Calculated properties

Crystal	Space group	Case	Functional	Phonon frequency below which 50% of the heat is carried for a grain size of 100 nm [cm^-1]	Phonon frequency below which 90% of the heat is carried for a grain size of 100 nm [cm^-1]
Ba3 O5 S1 Sc2	P4/mmm	T/K = 300	DFT (r2SCAN)	111	349